First-principles data

At the r2SCAN+U+rVV10 level, VBr4 (Cmc21) shows a cell volume V of 667.8 Å³ and a number of atoms in the cell of 20.
According to PBE, C2 Si1 Ti1 (Pm) has a cell volume V (Z = 5) of 236.5 Å³.
According to r2SCAN+D3, B12 Ga3 I1 K3 S12 Sm1 (P6_322) has a cell volume V of 1319 Å³, a number of atoms in the cell of 64 and a volume per atom of 20.61 Å³.
According to r2SCAN, Ba1 Cu2 Se4 Sn1 (P3_121) has a cell volume V of 639.4 Å³ and a number of atoms in the cell of 24.
At the rev-vdW-DF2 level, In1 Nb1 S3 (P2_1/m) shows a cell volume V of 198.3 Å³ and a number of formula units Z of 2.
At the LDA level, Al1 As2 Ga1 (Cm) shows a cell volume V of 531.5 Å³ and a number of atoms in the cell of 24.
According to AM05, CsNa5S6 (Amm2) has a cell volume V of 626.6 Å³ and a number of atoms in the cell of 24.
According to r2SCAN+rVV10, Cd3 Zn1 (P6_3/mmc) has a cell volume V of 158.3 Å³ and a number of formula units Z of 2.
According to r2SCAN+D3(BJ), Br1 Cl1 I2 N4 Zr4 (Fmm2) has a cell volume V of 1081 Å³, a number of formula units Z of 4 and a volume per atom of 22.51 Å³.
According to PBE, Hf2 O8 Si1 Sn1 (I-4m2) has a cell volume V of 292.1 Å³ and a number of formula units Z of 2.
According to WC, InScN2 (P3m1) has a cell volume V of 58.82 Å³, a number of atoms in the cell of 4 and a volume per atom of 14.70 Å³.
According to r2SCAN, Ge5 Si3 (P-43m) has a cell volume V of 174.0 Å³ and a number of atoms in the cell of 8.
According to r2SCAN, Hf2Co (I4/mcm) has a cell volume V (12 atoms) of 213.5 Å³.
According to r2SCAN, Be3 Cu9 Ge4 Hg4 Te20 (I-4) has a cell volume V of 2203 Å³, a number of atoms in the cell of 80 and a volume per atom of 27.54 Å³.
According to r2SCAN, Al3 Mg2 Rh1 (P6_3/mmc) has a cell volume V of 200.2 Å³ and a number of atoms in the cell of 12.
At the PBEsol level, Hf1 Pd2 Zr3 (P4mm) shows a cell volume V (6 atoms) of 115.6 Å³.
At the PET-OMAD-S (machine-learned potential) level, NaCl-type RbBr shows a cell volume V of 320.7 Å³, a number of atoms in the cell of 8 and a volume per atom of 40.09 Å³.
According to PET-OMat-S (machine-learned potential), Co1 In1 Y2 (Cmcm) has a cell volume V of 384.2 Å³ and a number of formula units Z of 4.
According to r2SCAN, Al4 Ga2 Ti3 Zn1 (Cmmm) has a cell volume V (20 atoms) of 306.4 Å³.
At the PET-MAD-S 1.6 (machine-learned potential) level, In2GaAlP4 (Pmm2) shows a cell volume V of 183.3 Å³, a number of formula units Z of 1 and a volume per atom of 22.92 Å³.
At the LDA level, Co (Fm-3m) shows a cell volume V (4 atoms) of 40.59 Å³ and a volume per atom of 10.15 Å³.
At the PBE level, Al2 B1 N3 (P6_3mc) shows a cell volume V of 109.7 Å³, a number of formula units Z of 2 and a volume per atom of 9.146 Å³.
According to r2SCAN, Al1 Cr2 La1 O6 (R3) (remark: not the ground state) has a cell volume V (hexagonal axes) of 323.3 Å³ and a number of atoms in the cell of 30.
At the MACE-MPA-0 (machine-learned potential) level, InPdCu2Sn8 (I4/mmm) shows a cell volume V of 607.2 Å³, a number of atoms in the cell of 24 and a volume per atom of 25.30 Å³.
According to HSE06, Br3 Cd1 Cl3 Rb1 Y1 (P1) has a cell volume V of 324.2 Å³, a number of atoms in the cell of 9 and a volume per atom of 36.02 Å³.
At the HSE12s level, Al4 Co8 Sc3 Zr1 (Pm-3m) (remark: doubtful) shows a cell volume V of 248.8 Å³ and a number of atoms in the cell of 16.
According to r2SCAN, Al1 C1 In1 Sc2 (P4/mmm) has a cell volume V of 85.05 Å³ and a number of formula units Z of 1.
At the HSE06 level, Ag2 Ni3 Y1 (P6/mmm) shows a cell volume V of 96.03 Å³ and a number of atoms in the cell of 6.
At the LDA level, As2 Ba1 Ni2 (C2/m) shows a cell volume V of 187.3 Å³, a number of formula units Z of 2 and a volume per atom of 18.73 Å³.
According to r2SCAN, Ga3 Mg5 (I4/mcm) has a cell volume V of 629.4 Å³ and a number of atoms in the cell of 32.
At the RPBE level, tetragonal perovskite BaTiO3 shows a cell volume V (5 atoms) of 70.65 Å³.
At the LDA level, S2 Zr1 (P2_1/c) shows a cell volume V (12 atoms) of 229.3 Å³ and a volume per atom of 19.11 Å³.